DFT results

DFT-r2SCAN run on ScMo5 [C2/m], at 12 GPa finished: lowest optical phonon frequency at Γ (imaginary shown as negative) = 158.5 cm-1